We ran HSE06 on N at the O position (N_O) in NaPrO2 [I4_1/amd] (remark: 4f levels left out) and found that its E(3+/2+) - E_VBM is 0.75 eV, its E_CBM - E(3+/2+) is 3.99 eV, its E(2+/0) - E_VBM is 1.37 eV, its E_CBM - E(2+/0) is 3.37 eV, its acceptor ionization energy (0/-) is 2.15 eV and its E_CBM - E(0/-) is 2.58 eV.